Simulation summary

Ca3Al5 (P63/mmc, No. 194) by r2SCAN -> abs. cross section per particle volume (small sphere in water, 400–700 nm) 16 μm²/μm³, abs. cross section per particle volume (small sphere in water, 700–1350 nm) 5.4 μm²/μm³
Mg6Ni2Sn (Immm) by r2SCAN -> abs. cross section per particle volume (small sphere in water, 400–700 nm) 14 μm²/μm³, abs. cross section per particle volume (small sphere in water, 700–1350 nm) 4.5 μm²/μm³
SrZnGe (P-6m2, No. 187) by r2SCAN -> abs. cross section per particle volume (small sphere in water, 400–700 nm) 14 μm²/μm³, abs. cross section per particle volume (small sphere in water, 700–1350 nm) 3.3 μm²/μm³
Ba2AgAl4Ge3 (P-4m2, No. 115) by r2SCAN -> abs. cross section per particle volume (small sphere in water, 400–700 nm) 13 μm²/μm³, abs. cross section per particle volume (small sphere in water, 700–1350 nm) 5.2 μm²/μm³
Sc2Zn15Ga2 (R-3m, No. 166) by r2SCAN -> abs. cross section per particle volume (small sphere in water, 400–700 nm) 7.9 μm²/μm³, abs. cross section per particle volume (small sphere in water, 700–1350 nm) 3.7 μm²/μm³
Y3HfIr4 (P4/mmm, No. 123) by r2SCAN -> abs. cross section per particle volume (small sphere in water, 400–700 nm) 21 μm²/μm³, abs. cross section per particle volume (small sphere in water, 700–1350 nm) 5.1 μm²/μm³
LaBe3P3 (Pnma, No. 62) by r2SCAN -> abs. cross section per particle volume (small sphere in water, 400–700 nm) 4.6 μm²/μm³, abs. cross section per particle volume (small sphere in water, 700–1350 nm) 1.2 μm²/μm³
Mg2Pt3Cu2 (Cmmm, No. 65) by r2SCAN -> abs. cross section per particle volume (small sphere in water, 400–700 nm) 18 μm²/μm³, abs. cross section per particle volume (small sphere in water, 700–1350 nm) 5.6 μm²/μm³